Calculated properties

## CaB2Se4 (I4/m)
MS2 results
cell volume V (Z = 2): 307.7 Å³

## Sc6Fe17Ga6Sb (No. 225)
r²SCAN results
cell volume V (120 atoms): 1794 Å³